## Ta5Si2.25Ga0.75 (I4/mcm), random alloy
DFT-r2SCAN results
E_f: -0.6 eV atom⁻¹

## HgCd2Se3 (Cc), Se antisite on the Hg site, Δμ at the growth limit of lowest defect ΔH_f
r2SCAN+rVV10 with HSE06 band edges results
remark: further charges may be stable
defect formation energy at the valence band maximum (q = +2): 1.02 eV
defect formation energy at the valence band maximum (q = +1): 1.14 eV
defect formation energy at the valence band maximum (q = 0): 1.49 eV

## Rb2Cu2ZrTe4 (C222), neutral Cu vacancy
r2SCAN+rVV10 results
net magnetic moment of the vacancy supercell relative to the pristine supercell: 0.00 μ_B

## ZrNb5 (Cmmm)
vdW-DF3-opt2 results
calculated band gap: 0.0 eV